Computed values

Calculations on V3HfS3Se5 (No. 6) with rVV10 yield a ΔHf of -0.90 eV/atom.

Calculations on PtNbTiHf (No. 99) with DFT (r2SCAN) yield a K0 of 166 GPa.